DFT results

r²SCAN with HSE06's shift gives non-crystalline tin-silicon-tellurium (15 at.% Sn, 46 at.% Si and 39 at.% Te) (remark: a learned potential made the glass; this method failed a lab check: Tauc gap, between like materials) a calculated Tauc-plot optical bandgap of 0.820 eV.

r²SCAN with HSE06's shift predicts that amorphous Hf49Y40La11 oxide (remark: a learned potential made the glass) has a calculated Tauc-plot optical bandgap of 5.562 eV and an index of refraction (n) for 633 nm light of 2.050.

r²SCAN with HSE06's shift gives non-crystalline Hf-Si-Zr-La-O (cation ratio Hf:Si:Zr:La = 50:30:13:7) (remark: a learned potential made the glass) a calculated Tauc-plot optical bandgap of 5.649 eV and an index of refraction (n) for 633 nm light of 1.932.

r²SCAN with HSE06's shift predicts that non-crystalline Al-Si-Hf-Ta-O (cation ratio Al:Si:Hf:Ta = 72:12:9:7) (remark: a learned potential made the glass) has a calculated Tauc-plot optical bandgap of 5.434 eV and an index of refraction (n) for 633 nm light of 1.732.

r²SCAN with HSE06's shift gives non-crystalline B-doped SiO₂ (22 cation % B) (remark: a learned potential made the glass) a calculated Tauc-plot optical bandgap of 8.461 eV and an index of refraction (n) for 633 nm light of 1.451.

r²SCAN with HSE06's shift predicts that amorphous Si47Te53 (remark: a learned potential made the glass; this method failed a lab check: Tauc gap, between like materials) has a calculated Tauc-plot optical bandgap of 1.186 eV.

r²SCAN with HSE06's shift gives amorphous Ti58Ta42 oxide (remark: a learned potential made the glass) a calculated Tauc-plot optical bandgap of 4.159 eV and an index of refraction (n) for 633 nm light of 2.283.

r²SCAN with HSE06's shift predicts that non-crystalline Ta-Bi-O (cation ratio Ta:Bi = 57:43) (remark: a learned potential made the glass) has a calculated Tauc-plot optical bandgap of 4.07 eV and an index of refraction (n) for 633 nm light of 2.254.

r²SCAN with HSE06's shift predicts that non-crystalline Ti-Al-Te-O (cation ratio Ti:Al:Te = 50:20:30) (remark: a learned potential made the glass) has a calculated Tauc-plot optical bandgap of 3.884 eV and an index of refraction (n) for 633 nm light of 2.166.

r²SCAN with HSE06's shift gives non-crystalline Si₂₃.₇Al₉.₆B₅Ba₃.₃O₃₀.₄N₂₈.₁ (remark: a learned potential made the glass) a calculated Tauc-plot optical bandgap of 4.908 eV and an index of refraction (n) for 633 nm light of 1.780.

r²SCAN with HSE06's shift gives non-crystalline indium-arsenic-tellurium (20 at.% In, 8 at.% As and 72 at.% Te) (remark: a learned potential made the glass; this method failed a lab check: Tauc gap, between like materials) a calculated Tauc-plot optical bandgap of 0.734 eV.

r²SCAN with HSE06's shift gives non-crystalline Ti-Ta-Al-O (cation ratio Ti:Ta:Al = 53:30:17) (remark: a learned potential made the glass) a calculated Tauc-plot optical bandgap of 4.234 eV and an index of refraction (n) for 633 nm light of 2.182.